Calculated properties

compound & space group & method & result \\
\hline
As2BaPd6 & P4/mmm, no. 123 & DFT (r2SCAN) & unscreened Drude plasma frequency ħω_p 3.35 eV; minimum unscreened ħω_p over polarizations 2.76 eV; lowest plasmon energy 20.00 eV; plasmonic quality factor −ε1/ε2 at 633 nm 0.28; fraction of incident sunlight absorbed by an opaque specimen 40 %; T_vis of a 10 nm film 25 % \\
B2MoTa & Amm2, no. 38 & DFT (r2SCAN) & unscreened Drude plasma frequency ħω_p 6.00 eV; minimum unscreened ħω_p over polarizations 5.23 eV; fraction of incident sunlight absorbed by an opaque specimen 40 %; T_vis of a 10 nm film 26 %; width of the photon-energy range with hyperbolic dispersion 0.00 eV; mean interband ε″ (800–2500 nm) 31 \\
CNiZr & P-62m, no. 189 & DFT (r2SCAN) & unscreened Drude plasma frequency ħω_p 1.73 eV; minimum unscreened ħω_p over polarizations 1.43 eV; lowest plasmon energy 18.45 eV; fraction of incident sunlight absorbed by an opaque specimen 51 %; T_vis of a 10 nm film 27 %; width of the photon-energy range with hyperbolic dispersion 0.00 eV \\
N5Zr4 & I4/m, no. 87 & DFT (r2SCAN) & unscreened Drude plasma frequency ħω_p 3.46 eV; minimum unscreened ħω_p over polarizations 3.31 eV; lowest plasmon energy 1.46 eV; above-plasmon transparency window width 0.61 eV; fraction of incident sunlight absorbed by an opaque specimen 64 %; T_vis of a 10 nm film 65 % \\